{"compound": "Ca4SnPbTe6", "space_group": "C2/m, #12", "method": "DFT-PBEsol", "unit cell volume (Z = 2) [Å³]": 762.7}
{"compound": "Na3SI", "space_group": "R3m, #160", "method": "r2SCAN+D3(BJ)", "unit cell volume (hexagonal axes) [Å³]": 425.0, "number of atoms in the cell": 15}
{"compound": "CsKScBiS4", "space_group": "P2/m, #10", "method": "DFT-PBEsol", "unit cell volume (Z = 1) [Å³]": 207.4}
{"compound": "SrBe6ON4", "space_group": "C2/c, #15", "method": "DFT-r2SCAN", "unit cell volume [Å³]": 397.9, "number of atoms in the cell": 48}
{"compound": "NiOsO4", "space_group": "Cmmm, #65", "method": "DFT-r2SCAN", "unit cell volume (12 atoms) [Å³]": 122.2, "volume per atom [Å³]": 10.18}
{"compound": "RbKCa2Sb2", "space_group": "P4mm", "method": "PET-OMat-S (machine-learned potential)", "unit cell volume [Å³]": 243.9, "number of atoms in the cell": 6}
{"compound": "In2Ga2SSe5", "space_group": "Cm", "method": "r2SCAN+D3(BJ)", "unit cell volume (20 atoms) [Å³]": 477.8, "volume per atom [Å³]": 23.89}
{"compound": "Sr3ZnTa2O9", "space_group": "P-3m1, #164", "method": "DFT-r2SCAN", "unit cell volume (Z = 1) [Å³]": 194.1}
{"compound": "SnGe2SeTe2", "space_group": "P-3m1, #164", "method": "DFT-PBEsol", "unit cell volume [Å³]": 155.3, "number of formula units Z": 1}
{"compound": "Ba2CaO3", "space_group": "Immm", "method": "DFT-HSE06", "unit cell volume (12 atoms) [Å³]": 223.6}
{"compound": "RbFeF4", "space_group": "Pbcm", "method": "r2SCAN+U", "unit cell volume [Å³]": 367.4, "number of atoms in the cell": 24}
{"compound": "MnCoNiGe", "space_group": "P4_2/mmc, #131", "method": "DFT-r2SCAN", "unit cell volume (Z = 2) [Å³]": 95.12}